* MoLuO4 [P-1, triclinic], temperature: 300, grain: 20: Boltzmann equation in the hybrid HSE06 average κL at 300 K (HSE06, BTE) 7.23 W m⁻¹ K⁻¹, lowest directional lattice thermal conductivity at 300 K from the Boltzmann transport equation with HSE06 5.36 W m⁻¹ K⁻¹, ratio of κL along the most conductive direction to that along the least conductive at 300 K (Boltzmann transport, HSE06) 1.64, mean ratio of phonon linewidth to phonon frequency at 300 K from the Boltzmann equation with HSE06 force constants 1.65 %, fractional contribution of the wave-like channel to κph at T = 300 K (BTE, HSE06 force constants) 3.60 %, directionally averaged HSE06 κL at 300 K with 20 nm grains 2.98 W m⁻¹ K⁻¹